{"compound": "AgCuAl", "space_group": "No. 44", "method": "DFT (PBE)", "unit cell volume (6 atoms) [Å³]": 88.79, "volume per atom [Å³]": 14.80}
{"compound": "CsCl-type YCu", "method": "r2SCAN meta-GGA", "cell volume [Å³]": 41.58, "number of formula units Z": 1}
{"compound": "LaIn4AgS8", "space_group": "No. 160", "method": "HSE06 hybrid DFT", "cell volume V (hexagonal axes) [Å³]": 1024, "number of formula units Z": 3}
{"compound": "Si3Sb4", "space_group": "No. 176", "method": "r²SCAN+SOC", "unit cell volume (14 atoms) [Å³]": 453.3, "volume per atom [Å³]": 32.38}
{"compound": "ScMnNiPt", "space_group": "No. 216", "method": "HISS", "volume of the unit cell [Å³]": 253.2, "number of formula units Z": 4}
{"compound": "TlCdSeCl", "space_group": "No. 156", "method": "r²SCAN+rVV10", "conventional cell volume [Å³]": 121.4, "number of formula units Z": 1}
{"compound": "K2PtO2", "space_group": "No. 71", "method": "r²SCAN+rVV10", "unit cell volume [Å³]": 160.7, "number of atoms in the cell": 10}
{"compound": "AgAlPbSe4", "space_group": "No. 82", "method": "DFT (PBEsol)", "unit-cell volume [Å³]": 378.3, "number of formula units Z": 2}
{"compound": "Be2TeSe", "space_group": "No. 122", "method": "r²SCAN+rVV10", "volume of the conventional unit cell [Å³]": 315.4, "number of atoms in the cell": 16}
{"compound": "Sr2BaIn", "space_group": "No. 99", "method": "r2SCAN meta-GGA", "volume of the unit cell [Å³]": 189.5, "number of atoms in the cell": 4}
{"compound": "CdLa3O", "space_group": "No. 221", "method": "r²SCAN+D3(BJ)", "conventional cell volume [Å³]": 129.2, "number of atoms in the cell": 5, "volume per atom [Å³]": 25.85}
{"compound": "MnCr6Ga6", "space_group": "No. 71", "method": "PET-OMat-S (machine-learned potential)", "unit cell volume (Z = 2) [Å³]": 369.5}